We ran LDA on hexagonal BaCu (#194) and found that its density of states within about 0.4 eV of the Fermi level is 0.757 states/eV per atom.
We ran BEEF-vdW on TaMnSe5 (P21/m) (spins alternating (010) planes) and found that its density of states within about 0.4 eV of the Fermi level is 0.317 states/eV per atom, its largest spin moment on one atom is 3.428 μB and its energy relative to the ferromagnetic start is -19.42 meV per Mn atom.